Computed values

According to DFT (r2SCAN), MgTa2N3 in P63/mcm has a density of states at the Fermi level with spin-orbit coupling of 0.002 per eV per atom and a cohesive energy with SOC of 6.58 eV/atom.
According to DFT (r2SCAN), La2Rh4AuGe3 in P-4m2 has a density of states at the Fermi level with spin-orbit coupling of 0.50 per eV per atom.
According to r2SCAN+rVV10, CrRhTe4 in P2/m has a density of states at the Fermi level with spin-orbit coupling of 0.50 per eV per atom.
According to DFT (r2SCAN), CoPd4Pt4 in I4/mmm has a density of states at the Fermi level with spin-orbit coupling of 1.01 per eV per atom.